γ-Cu₂V₂O₇ by DFT-r2SCAN -> VB1–VB2 splitting in the spin channel of the VBM 0.07 eV
HgWCl₄ (mercury tungsten chloride) (P1̄) by r²SCAN+U+rVV10 -> VB1–VB2 splitting in the spin channel of the VBM 0.05 eV
TlCuPO4 (C2/c) by DFT-r2SCAN -> VB1–VB2 splitting in the spin channel of the VBM 0.00 eV
CuBeF₅ (copper beryllium fluoride) (C2/c) by DFT-r2SCAN -> VB1–VB2 splitting in the spin channel of the VBM 0.01 eV
BaCuIrO₆ (barium copper iridium oxide) (C2) by DFT-r2SCAN -> VB1–VB2 splitting in the spin channel of the VBM 0.04 eV
K₂ReI₆ (potassium rhenium iodide) (P2₁/c) by r²SCAN+rVV10 -> VB1–VB2 splitting in the spin channel of the VBM 0.06 eV
Rb₃Ba₂RuO₆ (rubidium barium ruthenium oxide) (C2/m) by DFT-r2SCAN -> VB1–VB2 splitting in the spin channel of the VBM 0.00 eV
CdMn3Br8 (R-3m) by r²SCAN+U+rVV10 -> VB1–VB2 splitting in the spin channel of the VBM 0.00 eV
Tl₂SrPuCl₈ (thallium strontium plutonium chloride) (P2/m) by r²SCAN+rVV10 -> VB1–VB2 splitting in the spin channel of the VBM 0.25 eV
Rb₃LiNp₃S₈ (rubidium lithium neptunium sulfide) (R3̄m) by r²SCAN+rVV10 -> VB1–VB2 splitting in the spin channel of the VBM 0.02 eV
Ag₂FeGaO₄ (silver iron gallium oxide) (P3̄m1) by r²SCAN+U -> VB1–VB2 splitting in the spin channel of the VBM 0.00 eV
GdTa₃O₉ (gadolinium tantalum oxide) (P2₁/m) by DFT-r2SCAN -> VB1–VB2 splitting in the spin channel of the VBM 0.00 eV
Na₆InBr₈ (sodium indium bromide) (Fm3̄m) by r²SCAN+rVV10 -> VB1–VB2 splitting in the spin channel of the VBM 2.77 eV
chloromenite (Cu₉O₂(SeO₃)₄Cl₆) by DFT-r2SCAN -> VB1–VB2 splitting in the spin channel of the VBM 0.01 eV
CoSc₂TiO₆ (cobalt scandium titanium oxide) (R3) by r²SCAN+U -> VB1–VB2 splitting in the spin channel of the VBM 0.00 eV
SrMn₂CrF₈ (strontium manganese chromium fluoride) (Cmmm) by r²SCAN+U -> VB1–VB2 splitting in the spin channel of the VBM 1.11 eV
Ba₃U₂VO₉ (barium uranium vanadium oxide) (P3̄m1) by r²SCAN+U -> VB1–VB2 splitting in the spin channel of the VBM 0.00 eV
Li5V(PO4)2F2 (P21/c) by r²SCAN+U -> VB1–VB2 splitting in the spin channel of the VBM 0.00 eV, energy separation between the spin-up and spin-down valence-band maxima 0.13 eV
Ca₅AgO₆ (calcium silver oxide) (C2/m) by DFT-r2SCAN -> VB1–VB2 splitting in the spin channel of the VBM 0.15 eV
SrReCl₆ (strontium rhenium chloride) (R3̄) by r²SCAN+rVV10 -> VB1–VB2 splitting in the spin channel of the VBM 0.06 eV
NaFeO₃ (sodium iron oxide) (R3̄) by r²SCAN+U -> VB1–VB2 splitting in the spin channel of the VBM 0.18 eV
NpCl4F (I4/m) by r²SCAN+rVV10 -> VB1–VB2 splitting in the spin channel of the VBM 0.30 eV
CsCo(SO4)2 (P-1) by r²SCAN+U -> VB1–VB2 splitting in the spin channel of the VBM 0.00 eV
CrP₃O₉ (P2₁/c) by r²SCAN+U -> VB1–VB2 splitting in the spin channel of the VBM 0.02 eV
PdGaF₆ (palladium gallium fluoride) (P1̄) by DFT-r2SCAN -> VB1–VB2 splitting in the spin channel of the VBM 0.85 eV
CrF₃ (chromium fluoride) (Fd3̄m) by r²SCAN+U -> VB1–VB2 splitting in the spin channel of the VBM 0.00 eV
Ba₂YCu₂InO₇ (P4/mmm) by DFT-r2SCAN -> VB1–VB2 splitting in the spin channel of the VBM 0.00 eV
RbLaPuCl₆ (rubidium lanthanum plutonium chloride) (P3̄1c) by r²SCAN+rVV10 -> VB1–VB2 splitting in the spin channel of the VBM 0.00 eV
K2NpF8 (I4/mmm) by DFT-r2SCAN -> VB1–VB2 splitting in the spin channel of the VBM 1.28 eV, energy separation between the spin-up and spin-down valence-band maxima 1.38 eV
KCu2H3S2O10 (C2/m) by DFT-r2SCAN -> VB1–VB2 splitting in the spin channel of the VBM 0.34 eV
Ca₃Mn₂N₄ (calcium manganese nitride) (Pnna) by DFT-r2SCAN -> VB1–VB2 splitting in the spin channel of the VBM 0.13 eV
CsEu₂Cl₅ (cesium europium chloride) (I4/mcm) by r²SCAN+rVV10 -> VB1–VB2 splitting in the spin channel of the VBM 0.00 eV